DFT results

We ran r2SCAN+rVV10 on the (010) face of SrInI3 (strontium indium iodide) [Cmcm, No. 63] and found that its specific surface energy is 0.19 J m⁻².